InI3 [Pmmn, #59] / r²SCAN+rVV10 / volume of the conventional unit cell 345.7 Å³ / number of atoms in the cell 8
KRbAl2Ge2O8 [P3, #143] / GGA-PBE / cell volume V 230.3 Å³ / number of formula units Z 1